RhCuScSi2 (F222); LAK (remark: doubtful: it includes the strain energy of another functional's geometry); energy of mixing ΔE_mix (reference states: ScRh2Si2 and ScCu2Si2, both in space group I4/mmm) 43.40 meV/atom